DFT results

When vanadium aluminum boride (V$_3$Al$_2$B$_2$) (Cmmm, no. 65) is calculated with r2SCAN, the conventional cell volume is 161.4 Å³, the number of formula units Z is 2 and the volume per atom is 11.53 Å³.